When Ge on Si's site next to a vacancy of Si in 4H-SiC (P63mc) is calculated with HSE06 hybrid DFT (remark: Ge_Si–v_Si(0) can rearrange into a lower defect; Ge_Si–v_Si can rearrange into a lower defect; another spin is within 0.1 eV), the μ_spin(q = 0) is 0 μB. When the Mg–B complex (Mg_{B}–B_{N}) in h-boron nitride is calculated with HSE06 hybrid DFT (remark: B_N–Mg_B(+3) may not be converged), the μ_spin(q = +3) is 0 μB. We ran HSE06 hybrid DFT on N on Si's site in diamond cubic Si (Fd-3m) and found that its μ_spin(q = +1) is 0 μB, its μ_spin(q = 0) is 1 μB and its μ_spin(q = -1) is 0 μB. When a Ga vacancy in zinc-blende gallium antimonide (F-43m) is calculated with HSE06 hybrid DFT (remark: another spin is within 0.1 eV), the μ_spin(q = -1) is 2 μB. When the vacancy–Ge complex (V_{Al}–Ge_{Al}) in α-alumina is calculated with HSE06 hybrid DFT (remark: Ge_Al–v_Al(-4) may not be converged; Ge_Al–v_Al can rearrange into a lower defect), the μ_spin(q = -4) is 0 μB. We ran HSE06 hybrid DFT on the Si–Cu complex (Si_{Ga}–Cu_{Ga}) in zinc-blende gallium arsenide and found that its μ_spin(q = 0) is 1 μB and its μ_spin(q = -1) is 0 μB. When the vacancy–Sn complex (V_{In}–Sn_{Ga}) in IGZO (InGaZnO4) (P2/m) (atomically ordered alloy) is calculated with HSE06 hybrid DFT (remark: the host may rearrange around Sn_Ga–v_In(+1); Sn_Ga–v_In can rearrange into a lower defect), the μ_spin(q = +1) is 1 μB. We ran HSE06 hybrid DFT on Ca on Zr's site next to F on O's site in monoclinic ZrO2 (P21/c) and found that its μ_spin(q = -1) is 0 μB. When the H–In complex (H_{i}–In_{Hf}) in monoclinic hafnium oxide (P2_1/c) is calculated with HSE06 hybrid DFT, the μ_spin(q = +1) is 1 μB, the μ_spin(q = 0) is 0 μB and the μ_spin(q = -2) is 0 μB. When the Li–Be complex (Li_{Ga}–Be_{Ga}) in wurtzite gallium nitride (P6_3mc) is calculated with HSE06 hybrid DFT, the μ_spin(q = -2) is 1 μB and the μ_spin(q = -3) is 0 μB. When the vacancy–Mg complex (V_{Sc}–Mg_{Sc}) in cubic scandium oxide (Ia-3) is calculated with HSE06 hybrid DFT (remark: Mg_Sc–v_Sc(+2) can rearrange into a lower defect; the host may rearrange around Mg_Sc–v_Sc(+2); another spin is within 0.1 eV), the μ_spin(q = +2) is 2 μB. When Al on Ga's site next to N on O's site in beta-Ga2O3 (C2/m) is calculated with HSE06 hybrid DFT (remark: Al_Ga–N_O(+3) has rearranged away from the named sites), the μ_spin(q = +3) is 0 μB. We ran HSE06 hybrid DFT on the H–H complex (H_{i}–H_{i}) in wurtzite beryllium oxide and found that its μ_spin(q = +2) is 0 μB, its μ_spin(q = 0) is 0 μB and its μ_spin(q = -2) is 0 μB. We ran HSE06 hybrid DFT on N on P's site next to a vacancy of Ga in zinc-blende GaP (F-43m) (remark: N_P–v_Ga can rearrange into a lower defect) and found that its μ_spin(q = 0) is 3 μB, its μ_spin(q = -1) is 2 μB, its μ_spin(q = -2) is 1 μB and its μ_spin(q = -3) is 0 μB. We ran HSE06 hybrid DFT on a vacancy of Hf next to a vacancy of O in HfSiO4 (I41/amd) and found that its μ_spin(q = 0) is 0 μB, its μ_spin(q = -2) is 0 μB and its μ_spin(q = -3) is 1 μB. When a sulfur–molybdenum divacancy (V_{S}–V_{Mo}) in 2H-molybdenum disulfide (P6_3/mmc) is calculated with HSE06 hybrid DFT (remark: another spin is within 0.1 eV), the μ_spin(q = -2) is 0 μB. We ran HSE06 hybrid DFT on Si on B's site next to a vacancy of B in cubic BAs (F-43m) (remark: another spin is within 0.1 eV) and found that its μ_spin(q = +1) is 1 μB.